DFT results

* La4FeCo2NiSi4 [P-42m, #111], double counting: fixed, kelvin: 600: PBEsol+DMFT at 600 K with a fixed double counting, paramagnetic paramagnet's gap by DMFT 0.0 eV, mass enhancement by DMFT 1.30, electronic heat capacity coefficient γ by DMFT, per formula unit 14.9 mJ/(mol K²), paramagnet's largest lasting local moment along one axis by DMFT 0.30 μB, largest instantaneous local moment along one axis by DMFT 1.78 μB
* VTc2Ge [Fm-3m]: r2SCAN+DMFT at 600 K with a fixed double counting, paramagnetic paramagnet's gap by DMFT 0.0 eV, mass enhancement by DMFT 1.14, electronic heat capacity coefficient γ by DMFT, per formula unit 4.8 mJ/(mol K²), instantaneous local moment by DMFT 1.665 μB, lasting local moment by DMFT 0.07 μB
* FeGa [P4/mmm, #123], double counting: fixed, kelvin: 600: r2SCAN+DMFT at 600 K with a fixed double counting, paramagnetic paramagnet's gap by DMFT 0.0 eV, paramagnet's largest lasting local moment along one axis by DMFT 1.38 μB, largest instantaneous local moment along one axis by DMFT 2.13 μB
* Zr4MoC5 [R-3m]: r2SCAN+DMFT at 600 K with a fixed double counting, paramagnetic paramagnet's gap by DMFT 0.0 eV, mass enhancement by DMFT 1.09, electronic heat capacity coefficient γ by DMFT, per formula unit 7.5 mJ/(mol K²), instantaneous local moment by DMFT 1.75 μB, lasting local moment by DMFT 0.12 μB
* Sr2Ir3O8 [R-3m, #166], double counting: following, bands: pbesol, kelvin: 600: PBEsol+DMFT at 600 K, paramagnetic paramagnet's gap by DMFT 0.0 eV, mass enhancement by DMFT 1.36, electronic heat capacity coefficient γ by DMFT, per formula unit 42.7 mJ/(mol K²), lasting local moment by DMFT 0.31 μB, instantaneous local moment by DMFT 1.329 μB
* Nb3Fe3H [Fd-3m, #227], double counting: fixed, bands: pbesol, kelvin: 600: PBEsol+DMFT at 600 K with a fixed double counting, paramagnetic paramagnet's gap by DMFT 0.0 eV, mass enhancement by DMFT 1.70, electronic heat capacity coefficient γ by DMFT, per formula unit 39.7 mJ/(mol K²), paramagnet's largest lasting local moment along one axis by DMFT 0.79 μB, largest instantaneous local moment along one axis by DMFT 1.98 μB
* ScCoNiSn [F-43m], double counting: fixed, bands: r2scan, kelvin: 600: r2SCAN+DMFT at 600 K with a fixed double counting, paramagnetic paramagnet's gap by DMFT 0.0 eV, paramagnet's largest lasting local moment along one axis by DMFT 0.50 μB
* CrB2 [R-3m, #166], double counting: fixed, bands: r2scan, kelvin: 600: r2SCAN+DMFT at 600 K with a fixed double counting, paramagnetic paramagnet's gap by DMFT 0.0 eV, paramagnet's largest lasting local moment along one axis by DMFT 1.00 μB, largest instantaneous local moment along one axis by DMFT 2.11 μB; vs measured: CrB2 (P6/mmm): band gap = 0 eV (a metal, no gap)
* V5Mn4C3 [I4/mmm, #139], double counting: fixed, bands: pbesol, kelvin: 600: PBEsol+DMFT at 600 K with a fixed double counting, paramagnetic paramagnet's gap by DMFT 0.0 eV, mass enhancement by DMFT 1.80, electronic heat capacity coefficient γ by DMFT, per formula unit 63.1 mJ/(mol K²), paramagnet's largest lasting local moment along one axis by DMFT 0.90 μB, largest instantaneous local moment along one axis by DMFT 2.20 μB
* CaMn4Al6Si2 [Immm], double counting: fixed, bands: pbesol, kelvin: 600: PBEsol+DMFT at 600 K with a fixed double counting, paramagnetic paramagnet's gap by DMFT 0.0 eV, mass enhancement by DMFT 3.20, electronic heat capacity coefficient γ by DMFT, per formula unit 74.9 mJ/(mol K²), paramagnet's largest lasting local moment along one axis by DMFT 1.66 μB, largest instantaneous local moment along one axis by DMFT 2.47 μB
* Ti5NbC6 [C2/m, #12]: PBEsol+DMFT at 600 K with a fixed double counting, paramagnetic paramagnet's gap by DMFT 0.0 eV, mass enhancement by DMFT 1.06, electronic heat capacity coefficient γ by DMFT, per formula unit 6.3 mJ/(mol K²), largest instantaneous local moment along one axis by DMFT 1.64 μB, paramagnet's largest lasting local moment along one axis by DMFT 0.06 μB
* Mn2AlC [P63/mmc]: PBEsol+DMFT at 600 K with a fixed double counting, paramagnetic paramagnet's gap by DMFT 0.0 eV, mass enhancement by DMFT 3.88, electronic heat capacity coefficient γ by DMFT, per formula unit 104.4 mJ/(mol K²), largest instantaneous local moment along one axis by DMFT 2.39 μB, paramagnet's largest lasting local moment along one axis by DMFT 1.54 μB
* Sr2NiRh2 [Cmce, #64]: PBEsol+DMFT at 600 K with a fixed double counting, paramagnetic paramagnet's gap by DMFT 0.0 eV, mass enhancement by DMFT 1.58, electronic heat capacity coefficient γ by DMFT, per formula unit 27.1 mJ/(mol K²), largest instantaneous local moment along one axis by DMFT 1.09 μB, paramagnet's largest lasting local moment along one axis by DMFT 0.30 μB
* Fe5Pt4 [I4/mmm, #139]: r2SCAN+DMFT at 600 K with a fixed double counting, paramagnetic paramagnet's gap by DMFT 0.0 eV, largest instantaneous local moment along one axis by DMFT 2.64 μB, paramagnet's largest lasting local moment along one axis by DMFT 2.25 μB